Within DFT-PBEsol, Sc2InN3 [P-3m1, No. 164] is found to have a conventional cell volume (Z = 1) of 69.68 Å³ and a volume per atom of 11.61 Å³.
Within DFT-r2SCAN, Nb3ZrN4 [C2/m, No. 12] is found to have a conventional cell volume of 177.7 Å³, a number of formula units Z of 2 and a volume per atom of 11.11 Å³.
Within DFT-PBEsol, NiPtIr6 [P4/nmm, No. 129] is found to have a conventional cell volume (Z = 2) of 221.0 Å³.
Within BEEF-vdW, Cs2CdGe3S8 [P212121, No. 19] is found to have a conventional cell volume of 1782 Å³ and a number of atoms in the cell of 56.
Within DFT-r2SCAN, Na4BaSb2 [R-3m] is found to have a conventional cell volume (hexagonal axes, 21 atoms) of 663.6 Å³ and a volume per atom of 31.60 Å³.
ordered Cs0.5Rb0.5O [Imm2, No. 44] was studied in DFT-r2SCAN, where its conventional cell volume (8 atoms) equals 195.2 Å³.
Within vdW-DF3-opt1, Al2Te2BrI [P1] is found to have a conventional cell volume of 208.3 Å³ and a number of formula units Z of 1.
Zn2TiSe2S2 [Fmm2, No. 42] was studied in HISS, where its conventional cell volume equals 657.0 Å³ and its number of formula units Z equals 4.
Within r2SCAN+U+rVV10, BiCuNi2O6 [C2/m, No. 12] is found to have a conventional cell volume (20 atoms) of 225.8 Å³.
Within DFT-HSE06, In2Ga2SbAs3 [P3m1] is found to have a conventional cell volume (8 atoms) of 217.7 Å³.
Ti5Pt3Ni2Ge5 [C2, No. 5] was studied in DFT-PBEsol, where its conventional cell volume (30 atoms) equals 486.3 Å³.
In2Al2AsSb3 [P-4m2, No. 115] was studied in DFT-r2SCAN, where its conventional cell volume equals 244.5 Å³ and its number of atoms in the cell equals 8.
PdCd2Au [Fmmm] was studied in DFT-HSE06 (remark: doubtful: it relaxed to a cell whose proportions differ from the given one's by over 8%), where its conventional cell volume equals 288.1 Å³ and its number of formula units Z equals 4.
LaYRh2 [Pm, No. 6] was studied in N12, where its conventional cell volume equals 87.28 Å³ and its number of atoms in the cell equals 4.
Within r2SCANh, PbMg(CO3)2 [R-3, No. 148] is found to have a conventional cell volume (hexagonal axes) of 347.1 Å³ and a number of formula units Z of 3.
Within SCAN, PtTe2 [Pa-3, No. 205] is found to have a conventional cell volume (Z = 4) of 283.8 Å³.
Within DFT-r2SCAN, La2TaNb3Rh4 [C222, No. 21] is found to have a conventional cell volume of 421.7 Å³, a number of formula units Z of 2 and a volume per atom of 21.09 Å³.
LaSc2BiO6 [R3, No. 146] was studied in DFT-PBEsol, where its conventional cell volume (hexagonal axes, Z = 3) equals 399.6 Å³.
PrBiS2Cl2 [P4mm, No. 99] was studied in PBE+D3(BJ), where its conventional cell volume equals 135.3 Å³ and its number of formula units Z equals 1.
Within DFT-PBEsol, CaMn2Sb2 [P-3m1, No. 164] (remark: not the ground state; doubtful) is found to have a conventional cell volume of 115.0 Å³ and a number of atoms in the cell of 5.
Within DFT-PBEsol, NbAs [I41md, No. 109] is found to have a conventional cell volume of 137.1 Å³ and a number of formula units Z of 4.
Within DFT-PBEsol, NaCrWS4 [P2/m, No. 10] is found to have a conventional cell volume of 134.7 Å³ and a number of atoms in the cell of 7.
wurtzite BSb was studied in PET-OMat-S (machine-learned potential), where its conventional cell volume (Z = 2) equals 73.40 Å³.
Within r2SCAN+rVV10, LaRhBiO6 [P312, No. 149] is found to have a conventional cell volume (9 atoms) of 129.0 Å³.
Within PET-OMAD-S+D3(BJ) (machine-learned potential), TeS2 [R-3m] (remark: doubtful: it relaxed to a cell whose proportions differ from the given one's by over 8%) is found to have a conventional cell volume (hexagonal axes) of 202.8 Å³ and a number of formula units Z of 3.
Within optB86b-vdW, V2CAs [P63/mmc, No. 194] is found to have a conventional cell volume of 93.92 Å³ and a number of atoms in the cell of 8.
Within DFT-PBEsol, ZrTa3Si8 [Amm2] is found to have a conventional cell volume of 365.3 Å³, a number of formula units Z of 2 and a volume per atom of 15.22 Å³.
TiRh5Zn2 [I4/mmm, No. 139] was studied in DFT-r2SCAN, where its conventional cell volume equals 218.7 Å³ and its number of formula units Z equals 2.
La4AgCoO8 [Cmmm, No. 65] was studied in PBE+U, where its conventional cell volume (28 atoms) equals 410.2 Å³.
Within DFT-r2SCAN, Zr3TiPt4Si4 [Pm] is found to have a conventional cell volume (12 atoms) of 191.6 Å³.
Hg3GaN [Pm-3m, No. 221] was studied in DFT-r2SCAN, where its conventional cell volume (5 atoms) equals 108.5 Å³ and its volume per atom equals 21.70 Å³.
Ge3In2Te6 [R-3m, No. 166] was studied in r2SCAN+rVV10, where its conventional cell volume (hexagonal axes) equals 948.7 Å³, its number of formula units Z equals 3 and its volume per atom equals 28.75 Å³.